Computed values

* layered alpha-AlLiO2: r2SCAN+rVV10 cell volume V (hexagonal axes) 95.16 Å³, number of atoms in the cell 12
* Bi4Sb3Se (Pm): OFR2 cell volume V 245.3 Å³, number of formula units Z 1, volume per atom 30.67 Å³
* Au4MgSc5 (P4/mmm): r2SCAN cell volume V 200.7 Å³, number of formula units Z 1, volume per atom 20.07 Å³
* ZrPt3Si3Ge (Pm): PBE cell volume V (8 atoms) 131.8 Å³